| Compound | Symmetry | Theory | Remark | Result |
|---|---|---|---|---|
| Ca2LaO6Ru | R-3 | DFT-r2SCAN | another spin order may be lower | net magnetic moment 3.0 μB per formula unit |
| CoCu intermetallic | R$\bar{3}$m | DFT-r2SCAN | other calculations of this phase find no net moment | net moment 1.80 μB/formula unit |
| BCMo$_2$ | Cmcm | DFT-r2SCAN | - | net magnetic moment 0.00 μB per formula unit |
| Sr$_2$CaRh$_3$O$_8$ (strontium calcium rhodium oxide) | R3m | DFT-r2SCAN | - | total magnetic moment 0.00 μB/formula unit |
| YMo15C8 | P1 | DFT-r2SCAN | - | total magnetic moment 0.00 μB per formula unit |
| MoFe2AlN | P4/mmm | DFT-PBEsol | another spin order may be lower | net magnetic moment 3.70 μB per formula unit |
| Ag$_3$FeV$_2$O$_8$ (silver iron vanadium oxide) | C2/c | r2SCAN+U | - | net magnetic moment per f.u. 0.00 μ_B |
| WRe$_2$Os$_2$C$_2$ (tungsten rhenium osmium carbide) | P6$_3$/mmc | DFT-r2SCAN | - | net magnetic moment 0.00 μB per formula unit |
| GdZnBr4Cl | P4/n | DFT-r2SCAN | - | magnetic moment 0.00 μB/formula unit |
| Ti$_4$ReN$_2$ (titanium rhenium nitride) | I4/mmm | DFT-r2SCAN | - | total magnetic moment 0.00 μB per formula unit |
| K$_2$AcNb$_2$O$_7$ (potassium actinium niobium oxide) | I4/mmm | DFT-r2SCAN | - | total spin moment per formula unit 0.00 μB |
| CrFe$_2$Si (chromium iron silicide) | I4/mmm | DFT-PBEsol | another spin order may be lower | total magnetic moment 1.98 μB per formula unit |
| Cl$_3$OW | P4$_2$nm | r2SCAN+rVV10 | - | magnetic moment 0.00 μB per formula unit |
| AlFe$_2$Co$_3$ intermetallic | P$\bar{3}$m1 | DFT-PBE | - | total magnetic moment 9.68 μB per formula unit |
| FMnRaSb | P4/nmm | DFT-PBEsol | not the ground state | magnetic moment per formula unit 3.78 μB |
| Hf3Co3Ge2Si | P-6 | DFT-r2SCAN | doubtful; another spin order may be lower | net moment per formula unit 1.26 μB |